DFT results

[HSE06] Al2Ga3AsNP3 [C222_1], +1% biaxial strain parallel to (001): calculated band gap = 1.86 eV
[evGW0@r2SCAN] SnSr3F2 [Cmcm], 1 GPa: onset of strong absorption (10 per μm) = 2.075 eV, reflectance at 589 nm = 41.43 %, refractive index at 589 nm = 4.532, extinction coefficient at 589 nm = 0.589, refractive index at 193 nm = 1.052, extinction coefficient at 193 nm = 1.191
[PBEsol] SnPbAg2O4 [P-6m2] (remark: doubtful: the gap is so narrow that the bands may be crossed or inverted): calculated smallest direct gap = 0.333 eV
[r2SCAN+rVV10 and r2SCAN] TiZrS6 [Pm]: electron Frohlich coupling = 0.642, electron polaron binding = 25 meV, electron polaron mass = 1.1 m_e, mean longitudinal polar phonon = 38 meV